| compound | space group | case | method | remark | result | measured |
|---|---|---|---|---|---|---|
| InGaB2N4 | P3m1 | - | r²SCAN | doubtful | static k value 14.7 | - |
| titanium gallium antimonide Ti₂GaSb₃ | No. 115 | - | GGA-PBEsol | - | atomic volume 19.7 Å³/atom | - |
| ZnIn2SnP4 | I-42m | - | r²SCAN | - | atomic volume 24.2 Å³/atom | - |
| strontium gallium aluminum selenide SrGaAlSe₄ | No. 125 | electron carriers | r²SCAN with spin–orbit coupling | - | maximum PF/τ at 300 K 4.3 ×10¹⁰ W/(m K² s); maximum PF/τ at 600 K 15 ×10¹⁰ W/(m K² s); maximum PF/τ at 900 K 27 ×10¹⁰ W/(m K² s) | - |
| α-lead(II) oxide | - | Tl at the Pb position | DD-RSH-CAM | further charges may be stable | transition level ε(0/+) measured from the VBM 0.43 eV; transition level ε(0/+) measured down from the CBM 1.94 eV; transition level ε(-/0) measured from the VBM 0.66 eV; transition level ε(-/0) measured down from the CBM 1.71 eV | - |
| WMo3Se8 | P-6m2 | electrons | r²SCAN with spin–orbit coupling | The undoped crystal's own electrons and holes change the coefficient by 10 μV/K or more up to 10¹⁸ per cm³ at 900 K, and the second set's often at heavier doping and lower temperature too. Those values hang on the gap, and on giving electrons and holes the same relaxation time. r2SCAN usually makes a gap too narrow | thermoelectric power at 900 K and a carrier density of 1e+18 cm⁻³ -494 uV/K; thermoelectric power at 900 K and a carrier density of 1e+19 cm⁻³ -545 uV/K; thermoelectric power at 900 K and a carrier density of 1e+20 cm⁻³ -353 uV/K; thermoelectric power at 900 K and a carrier density of 1e+21 cm⁻³ -170 uV/K | - |
| lanthanum osmium iodide La₁₀Os₂I₁₅ | No. 2 | 189Os Mössbauer effect | r²SCAN+rVV10 | - | Os isomer shift relative to a ¹⁸⁹Ir source -3.13 mm/s | - |
| lanthanum zinc aluminum sulfide La₃ZnAlS₇ | No. 173 | T = 300 K | r²SCAN | - | median heat-carrier MFP 36 nm; median group velocity of heat-carrying phonons 2.4 km s⁻¹; median lifetime of the phonons responsible for heat conduction 13 ps | - |
| Ba₆As₂SeS | No. 14 | - | r²SCAN+rVV10 | - | per-atom electron population of the occupied Se(4p) states 5.5; selenium 4p band centre (filled states only, valence band top at zero) -3.59 eV; per-atom electron population of the occupied S(3p) states 5.5; sulfur 3p band centre (filled states only, valence band top at zero) -3.82 eV | - |
| copper magnesium selenide Cu₂MgSe₂ | No. 166 | - | HSE06 with spin–orbit coupling | - | S_a (undoped, 900 K) -530 uV/K; intrinsic Seebeck coefficient along the c axis at 900 K -467 uV/K | - |
| Mg-Y-Co compound Mg₃Y₂Co₂ | No. 12 | (010)-plane biaxial strain: +1.5% | PBEsol+DMFT | - | maximum PM-phase persistent d-shell moment 0.247 μB; highest instantaneous on-site magnetic moment of the d electrons 1.421 μB; mass enhancement m*/m 1.295 | - |
| Ti-Co-Ga compound Ti₆CoGa₂ | No. 189 | - | r²SCAN | - | logarithmic derivative of the magnetic moment with respect to volume 4.35; B 126 GPa | - |
| Bi₂P₄O₁₃ | No. 15 | La at the Bi position | r²SCAN with HSE06 band edges | further charges may be stable | transition level ε(0/+) measured from the VBM 1.08 eV; transition level ε(0/+) measured down from the CBM 5.25 eV | - |
| Cs₂SiAs₂ | No. 72 | - | HSE | - | computed smallest valence-to-conduction band separation at the same k-point 2.23 eV | - |
| C₁₀H₂₄Cu₂N₄O₈ | No. 2 | under 8 GPa | HSE06+D3(BJ) | not the ground state | net spin moment 0.04 μB/atom | - |
| palladium zirconium selenide PdZrSe₂ | No. 14 | - | r²SCAN with spin–orbit coupling | - | VB spin splitting 0.00 meV; valence-band linear Rashba/Dresselhaus spin-splitting coefficient 0.00 eV Å; SOC-induced conduction-band spin splitting 0.00 meV; linear spin-splitting coefficient of the conduction band 0.00 eV Å | - |
| SO₂ (sulphur dioxide) | No. 9 | - | HSE06+D3 | - | computed direct gap E_g,dir 4.686 eV; harmonic mean of the directional hole effective masses 4.422 m_0 | - |
| perite BiPbO₂Cl | - | - | GGA-PBEsol | doubtful: two programs disagree under PBEsol | isotopically pure lattice thermal conductivity κ_pure at 300 K, averaged over x, y and z 2.641 W/(m K) | - |
| La2Cu15Zn2 | R-3m | - | r²SCAN | - | spectral width of the indefinite-permittivity range 0.00 eV; average interband dielectric loss factor ε″ over the 800–2500 nm band 59 | - |
| AgCuS₂C₂O₆F₆ | No. 146 | - | SevenNet-0+D3(BJ) (machine-learned potential) | doubtful: the cell and its end members may not have kept one structure | enthalpy of mixing ΔH_mix from the R3̄ end members AgSCO₃F₃ and CuSCO₃F₃ 0.859 meV/atom | - |
| neodymium palladium germanide NdPdGe₂ | No. 63 | - | r²SCAN | - | per-atom electron population of the occupied Ge(4p) states 2.8; E_F-referenced center of mass of the occupied Ge 4p partial DOS -3.24 eV | - |
| cubic indium nitride | - | - | r²SCAN | - | density 6.85 g cm⁻³; crystal binding energy relative to isolated atoms 3.68 eV per atom; density of states at the Fermi energy 0.002 per eV per atom | density = 6.97 g/cm³ (cubic, X-ray); InN (P63mc): cohesive energy = 3.86 eV per atom (heats of formation) |
| zirconium cobalt arsenide Zr₂CoAs | No. 11 | - | r²SCAN | metallic, and in good metals electrons carry most of the heat | K/G 1.71; longitudinal speed of sound 5.75 km s⁻¹; transverse acoustic velocity 3.30 km s⁻¹; average elastic wave velocity v_m 3.66 km s⁻¹; θ_Debye 418 K; glass limit of κ_lat 1.0 W/(m K) | - |
| Cu2SiSe3 | Cm | Imm2 order | LC-ωPBE | doubtful: it includes the strain energy of another functional's geometry | ΔE vs. Cc order 14.35 meV/atom | - |
| P4/nmm Bi2OS2(001) on Fm-3m CaS(100) | - | - | r²SCAN+rVV10 | - | ideal work of separation 0.876 J m⁻²; minimum interfacial distance 2.92 Å; interfacial dipole 0.610 eV | - |
| Ta-Nb-Sn compound TaNb₂Sn | No. 40 | - | r²SCAN | - | average partial charge on tantalum by Bader partitioning 0.23 e; average partial charge on niobium by Bader partitioning 0.36 e; average partial charge on tin by Bader partitioning -0.94 e | - |
| magnesium rhodium germanide Mg₂Rh₃Ge | No. 65 | - | r²SCAN | - | 4d-projected local density of states at the Fermi level per eV per rhodium atom 0.30; 4s-projected local density of states at the Fermi level per eV per germanium atom 0.019; 4p-projected local density of states at the Fermi level per eV per germanium atom 0.12 | - |
| Zr-Nb-Pd compound Zr₃NbPd₂ | No. 123 | - | GGA-PBEsol | - | unit cell dimension a 3.370 Å; lattice parameter c 9.770 Å; density 8.671 g cm⁻³; avg. NN distance r_NN 2.866 Å | - |
| RhPd7Pt4 | P-3m1 | - | r²SCAN with spin–orbit coupling | - | anisotropy constant K 2.27 MJ/m³; MAE 2.5 meV per magnetic atom; κ (magnetic hardness) 5.61; theoretical maximum energy product 18 kJ/m³; spin contribution to the magnetization 0.30 T | - |
| cubic Laves phase Co₂Ta | - | - | revTPSS | - | E_form -0.24 eV per atom | - |
| cubic Y₂Ti₂O₇ (100) with a cubic ScN (100) overlayer | - | - | r²SCAN+rVV10 | - | ideal work of separation 0.743 J m⁻²; minimum interfacial distance 1.97 Å; interfacial dipole -0.513 eV | - |
| CuAlBr₄ (copper(I) tetrabromoaluminate) | No. 112 | Br vacancy | HSE | further charges may be stable | transition level ε(-/+) measured from the VBM 1.88 eV; transition level ε(-/+) measured down from the CBM 2.11 eV | - |